DFT results

Cd₂GeS₄ (I4̄, #82) | hybrid DFT (HSE06) | volume of the conventional unit cell (Z = 2): 340.3 Å³ | volume per atom: 24.30 Å³
YNb (Pm-3m) | DFT (PBEsol) | volume of the conventional unit cell: 44.76 Å³ | number of atoms in the cell: 2
SrMg₂Cu₂ (I4/mmm, #139) | MS1 | volume of the conventional unit cell (Z = 2): 222.3 Å³ | volume per atom: 22.23 Å³
LaNi₂Au₃ (P6/mmm, #191) | DFT (r2SCAN) | volume of the conventional unit cell: 108.6 Å³ | number of atoms in the cell: 6 | volume per atom: 18.10 Å³
Ba₂In₇Ge (P4mm, #99) | DFT (r2SCAN) | volume of the conventional unit cell: 295.3 Å³ | number of formula units Z: 1
Ti₂Rh₂Sn (P4/mbm, #127) | DFT (r2SCAN) | volume of the conventional unit cell (10 atoms): 163.0 Å³
GaN₄ (P1̄, #2) | DFT (r2SCAN) (remark: doubtful: two programs disagree under PBEsol) | volume of the conventional unit cell: 62.82 Å³ | number of atoms in the cell: 5
SrNi₂AsP (I4mm, #107) | DFT (r2SCAN) | volume of the conventional unit cell: 175.3 Å³ | number of formula units Z: 2
Pb₂SnS₂Te (I4mm, #107) | DFT (PBE) | volume of the conventional unit cell: 369.9 Å³ | number of atoms in the cell: 12
Cr₂N (Pbcn, #60) | hybrid DFT (HSE06) | volume of the conventional unit cell (12 atoms): 110.5 Å³ | volume per atom: 9.208 Å³
Si3C5 (P-43m) | SevenNet-l3i5 (machine-learned potential) | volume of the conventional unit cell: 75.00 Å³ | number of atoms in the cell: 8
Zr₄Rh₃Au (Imm2, #44) | DFT (r2SCAN) | volume of the conventional unit cell (16 atoms): 299.2 Å³ | volume per atom: 18.70 Å³
TaPdPt (Ama2, #40) | DFT (r2SCAN) | volume of the conventional unit cell: 191.5 Å³ | number of formula units Z: 4
Ti₆Tl₂O (Fm3̄m, #225) | DFT (r2SCAN) | volume of the conventional unit cell (36 atoms): 585.3 Å³ | volume per atom: 16.26 Å³
Rh₄PdGa₃ (P4/mmm, #123) | DFT (r2SCAN) | volume of the conventional unit cell (Z = 1): 110.7 Å³
Cu₂SnTe₃ (Cc, #9) | PET-OMat-S (machine-learned potential) | volume of the conventional unit cell: 705.9 Å³ | number of atoms in the cell: 24